Simulation summary

YMg2Rh4Bi (P4/mmm) was studied in DFT (r2SCAN), where its magnetic moment equals 0.00 μB per formula unit.
Within DFT-PBEsol, rhombohedral VTaC2 (No. 166) is found to have a magnetic moment of 0.00 μB per formula unit.
tetragonal RuNb was studied in DFT (r2SCAN), where its magnetic moment equals 0.00 μB per formula unit.
Within DFT (LDA), trigonal V2SeTe3 (No. 164) (remark: another spin order may be lower) is found to have a magnetic moment of 1.42 μB per formula unit.